First-principles data

r²SCAN predicts that hexagonal Ti-In-Ga compound Ti$_5$InGa$_3$ (P6$_3$/mcm, no. 193) has an E$_{hull}$ of 86 meV atom⁻¹, a cohesive energy E$_c$ of 4.20 eV per atom, a D(E$_F$) of 0.63 per eV per atom, a bare electronic specific heat coefficient γ of 13.41 mJ/(mol K²) and a ρ$_{calc}$ of 6.27 g/cm3.